r2SCAN meta-GGA gives O9 Sc4 Sr3 (space group R3) an energy above competing phases of 27 meV/atom and a cohesive energy of 6.48 eV/atom. r²SCAN+rVV10 gives Co1 Nb8 Si2 Te8 (space group Pccm) (remark: with spin-orbit coupling) an energy above competing phases of 41 meV/atom. r2SCAN meta-GGA gives As2 Cd1 Ge3 P4 Zn2 (space group Fdd2) an energy above competing phases of 25 meV/atom. r2SCAN meta-GGA predicts that Au11 Mg6 Re1 Sc6 Sn12 (space group Pm) has an energy above competing phases of 66 meV/atom, a cohesive energy of 3.87 eV/atom and a states at Fermi level of 0.47 per eV per atom. r2SCAN meta-GGA predicts that Ge23 Hf7 Nb42 (space group Pm) has an energy above competing phases of 26 meV/atom and a states at Fermi level of 0.38 per eV per atom. r2SCAN meta-GGA gives Ca1 Cd2 Mg1 Te4 (space group I-4) an energy above competing phases of 93 meV/atom.